DFT results

r2SCAN gives Ga3CuP2Se2 [P-4m2, #115] (remark: signs depend on the cell's orientation) a piezoelectric stress coefficient e15 of -0.07 C/m² and a piezoelectric stress coefficient e31 of -0.07 C/m². DSH gives rutile germania [P4_2/mnm, #136] ([001]–[100] shear strain: +3.6%) a calculated minimum direct energy gap of 5.117 eV. Experimentally, unstrained GeO2 (rutile, P42/mnm) has a band gap of 4.68 eV. r2SCAN gives a ReUC2(1 0 0) slab [Pnma, #62] (URe termination above C) a vertical relaxation of surface uranium (negative towards the centre of the slab) of -0.04 angstrom and a vertical relaxation of surface rhenium (negative towards the centre of the slab) of -0.33 angstrom. HSE06 + spin-orbit coupling predicts that mobile holes (h⁺) in M'-yttrium tantalate [P2/c, #13] has a maximum power factor divided by relaxation time at room temperature of 7.0 ×10¹⁰ W/(m K² s), a maximum power factor divided by relaxation time at 600 K of 22 ×10¹⁰ W/(m K² s) and a maximum power factor divided by relaxation time at 900 K of 34 ×10¹⁰ W/(m K² s). r2SCAN + spin-orbit coupling gives mobile electrons in calcium triphosphide (CaP3) [P-1, #2] (remark: The undoped crystal's own electrons and holes change the coefficient by 10 μV/K or more up to 10¹⁹ per cm³ at 300 K, up to 10¹⁹ at 600 K and up to 10²⁰ at 900 K, and the second set's often at heavier doping and lower temperature too. Those values hang on the gap, and on giving electrons and holes the same relaxation time. r2SCAN usually makes a gap too narrow. HSE06 gives these bands a gap of 0.33 eV) a Seebeck coefficient S at T = 600 K and doping concentration 1e+18 cm⁻³ of -4 μV K⁻¹, a Seebeck coefficient S at T = 600 K and doping concentration 1e+19 cm⁻³ of -54 μV K⁻¹ and a Seebeck coefficient S at T = 600 K and doping concentration 1e+20 cm⁻³ of -74 μV K⁻¹. PBEsol predicts that Mg2HgS2Se [R3m, #160] has a V/N of 24.6 Å³/atom. r2SCAN+rVV10 shifted to the HSE06 gap predicts that Au4ICl3 [Cmm2, #35] has a refractive index for 589 nm light polarised parallel to the a-axis of 2.60, a refractive index nb at 589 nm of 2.55 and a RI at 589 nm (along c) of 2.41. HSE06 + spin-orbit coupling predicts that mobile electrons in SZO (SrZrO3) [Cmcm, #63] has a Seebeck coefficient S at room temperature and doping concentration 1e+18 cm⁻³ of -466 μV K⁻¹, a Seebeck coefficient S at room temperature and doping concentration 1e+19 cm⁻³ of -272 μV K⁻¹, a Seebeck coefficient S at room temperature and doping concentration 1e+20 cm⁻³ of -108 μV K⁻¹ and a Seebeck coefficient S at room temperature and doping concentration 1e+21 cm⁻³ of -49 μV K⁻¹. r2SCAN+rVV10 gives C10H7ClN4 [P-1] an average net Bader charge per C atom of 0.27 e, an average net Bader charge per H atom of 0.10 e, an average net Bader charge per N atom of -0.78 e and an average net Bader charge per Cl atom of -0.30 e. r2SCAN predicts that MgCa4B3N6 [Im-3m, #229] has a G-modulus of 43.3 GPa, a Young modulus of 113 GPa, a transverse contraction ratio of 0.31, a ρ of 2.78 g/cc, a bulk modulus (K) of 98.5 GPa and a universal anisotropy factor AU of 0.11. r2SCAN gives Al3Ga2Y3 [Cmcm, #63] an yttrium 4d density of states at the Fermi energy per eV per yttrium atom of 0.77, a gallium 4s density of states at the Fermi energy per eV per gallium atom of 0.024, a gallium 4p density of states at the Fermi energy per eV per gallium atom of 0.19 and an aluminum 3p density of states at the Fermi energy per eV per aluminum atom of 0.23. r2SCAN shifted to the HSE06 gap predicts that RbCsGeO3 [C2/m, #12] has a static index of refraction (electronic only) of 1.67, a high-frequency dielectric constant ε∞ of 2.78, a refractive index at a wavelength of 589 nm of 1.69, a birefringence Δn at long wavelengths of 0.057, a 589 nm birefringence of 0.061 and an Abbe number of 47. r2SCAN+U predicts that Ac2CoMnO6 [Fm-3m] has a V/N of 12.2 Å³/atom. r2SCAN+rVV10 gives In3Te4 [R-3m, #166] a L* (CIELAB colour) of 71, a colour parameter a* of 0.00, a CIE b* of -7 and a CIELAB chroma of 7. r2SCAN gives AuRhNb [I4mm, #107] a calculated energy band gap of 0.00 eV. LDA predicts that GeBi2Se4 [R3m] (remark: doubtful: it includes the strain energy of another functional's geometry) has a ΔEf of -0.28 eV/atom. r2SCAN predicts that Li3PtO4 [P2/c] has a Pt-projected spin moment magnitude from a calculation with spin-orbit coupling of 0.21 Bohr magnetons. r2SCAN+rVV10 gives Imma BaAg2(011) on Pnma GdGaO3(001) a minimum interfacial distance of 2.50 angstrom and an interfacial dipole energy of -0.94 eV. r2SCAN gives Ag2IrY8 [C2/m, #12] an yttrium 4d density of states at the Fermi energy per eV per yttrium atom of 0.69, an iridium 5d density of states at the Fermi energy per eV per iridium atom of 0.18 and a silver 4d density of states at the Fermi energy per eV per silver atom of 0.043. r2SCAN predicts that strontium tellurate (SrTeO4) [Pbcn, #60] has a wavenumber of the most intense infrared band of 348 cm⁻¹, an absolute infrared intensity of the most intense band of 411 km/mol, an IR intensity summed over all modes of 3259 km/mol and a wavenumber of the highest-lying longitudinal polar phonon of 792 cm⁻¹. vdW-DF-cx gives FeZrP [Pnma, #62] a ρ of 7.21 g/cc, a decomposition energy ΔEd (compound minus competing phases) of -135 meV per atom and a total DOS at the Fermi energy of 0.78 per eV per atom. r2SCAN gives Ga5Mn2 [P4/mbm, #127] a ΔEf of -0.15 eV/atom. r2SCAN+rVV10 gives Np2KI6 [P-31m, #162] a magnetization M of 1.00 μ_B/atom. HSE06 gives a Zr2P2O12Se(0 0 1) slab [Cc, #9] (O termination above Zr, from the bulk band edges) a surface ionization potential of 9.10 eV. r2SCAN gives CaPtAl11 [C2/m] a spectral width of the hyperbolic regime of 0.00 eV and an avg. Im ε_inter for λ from 800 to 2500 nm of 82. r2SCAN gives PdRhTiMg [F-43m, #216] an unscreened Drude plasma frequency ħω_p of 4.67 eV, an energy of the lowest plasmon mode of 11.50 eV, a solar absorptance of an opaque sample of 44 %, a daylight transmission at 10 nm thickness of 27 % and an avg. Im ε_inter for λ from 800 to 2500 nm of 32. r2SCAN gives a dilute Cu dopant in β-V3S (remark: it replaces S; with a chemical potential of -2.64 eV for the replaced atom) an enthalpy of solution from the pure element of 0.22 eV. r2SCAN gives GaTa3C [Cmcm, #63] a bulk modulus B0 of 234 GPa. r2SCAN gives AlIn2P3 [I-4m2, #119] a hull distance of 15 meV per atom, an atomisation energy per atom of 3.58 eV/atom and a ρ of 4.06 g/cc. HSE06 predicts that a N-on-O substitution next to a H interstitial defect (N_O–H_i) in α-quartz silicon dioxide [P3_221, #154] (remark: N_O–H_i(-2) is lower with its parts further apart) has a binding energy of the complex for N_O[-] + H_i[-] → (N_O-H_i)[2-] (energy cost of separating the pair) of -0.93 eV. r2SCAN predicts that Pr3Si2O8Cl [C2/c, #15] (for T = 300 K) has a 3rd-order/2nd-order force ratio in percent for thermal displacements with classical statistics of 14, a four-phonon percentage of the total scattering rate of heat-carrying phonons of 13 and a coherences' conductivity κC as a percentage of total lattice thermal conductivity of 22. r2SCAN predicts that Y2PdGe3 [Fmmm] has a real part of the dielectric constant at a wavelength of 633 nm of 5.2 and an ε2 at 633 nm of 23.